Calculated properties

Crystal	Space group	Theory	Remark	Total spin moment [μB/formula unit]
Sr2Co2O5	Amm2	r2SCAN+U	-	0.00
tetragonal AlCe$_{2}$O$_{6}$Ru	P4/mmm	PBE	another spin order may be lower	1.30
monoclinic BeN$_{4}$Si$_{2}$Zn	P2$_{1}$	r2SCAN	-	0.00
Sc4SeS3	Cmmm	r2SCAN	-	0.00
orthorhombic NbO$_{4}$V	Pmc2$_{1}$	PBEsol	another spin order may be lower	2.00
hexagonal S$_{2}$TiV	P6$_{3}$/mmc	r2SCAN	-	0.00
calcite-type NNaO$_{3}$	-	r2SCAN0	-	0.00
orthorhombic O$_{2}$P$_{2}$Te	Cmce	r2SCAN+rVV10	-	0.00
orthorhombic AlNi$_{5}$	Cmmm	r2SCAN	-	2.15
orthorhombic F$_{4}$O$_{2}$Pb$_{2}$Ti	Aea2	r2SCAN	-	0.00
orthorhombic Lu$_{2}$MoO$_{5}$	Pnma	r2SCAN	-	0.00
monoclinic Cs$_{4}$O$_{7}$P$_{2}$	C2	r2SCAN	-	0.00
Zr5Si2Te2	Cmce	r2SCAN	-	0.00
orthorhombic KOPd	Cmme	vdW-DF3-opt2	the magnetic order is undecided	0.17
FrRbAg2F5	P4/mmm	r2SCAN	-	0.23
rhombohedral Sb$_{8}$Se$_{3}$	R$\bar{3}$m	r2SCAN+D4	-	0.00
monoclinic Cu$_{4}$FeS$_{7}$Si$_{2}$	C2	PBE0-1/3	not the ground state	4.00
orthorhombic Ag$_{2}$O$_{5}$Ra$_{2}$	Pna2$_{1}$	r2SCAN+U+rVV10	-	0.00
monoclinic Ag$_{3}$O$_{8}$P$_{2}$	P2$_{1}$/c	r2SCAN	-	0.00
Ag5Co2S4Br	Imm2	PBEsol	-	0.00
trigonal CrH$_{8}$Mg$_{2}$Pu	P$\bar{3}$m1	r2SCAN	-	4.00
rhombohedral AlMn$_{2}$O$_{6}$Sb	R3	r2SCAN+U	-	0.00
tetragonal Co$_{3}$Fe$_{2}$Mn$_{4}$NiPd$_{2}$	I4mm	r2SCAN	another spin order may be lower	28.32
rhombohedral CoCu$_{5}$Pt	R3m	HSEsol	another spin order may be lower	2.11